First-principles data

[r²SCAN+rVV10] P4/mbm V3B2(201) on Cmcm ZrSi2(021): work of separation W_sep = 3.49 J/m^2, d_min (film–substrate) = 2.06 Å, CPD = -0.277 eV
[r²SCAN+U] Mg2MnO8P2 (P2_1/c): mean Bader effective charge Q_B of Mg = 1.77 e, mean Bader effective charge Q_B of Mn = 1.62 e, mean Bader effective charge Q_B of P = 3.89 e, mean Bader effective charge Q_B of O = -1.62 e
[r²SCAN with spin–orbit coupling] Mn3SiN (Cmcm): local orbital moment on N with [1 −0.31 0] as the spin quantisation axis = -0.003 Bohr magnetons, m_L(N) with spins along the c direction = 0.000 Bohr magnetons
[r²SCAN+U+rVV10] H6I2MnN2 (C2/m): formation energy from the elements = -0.59 eV/atom; vs measured: H6I2MnN2 (phase not stated): formation enthalpy -0.4916 eV/atom (single crystal, 298 K)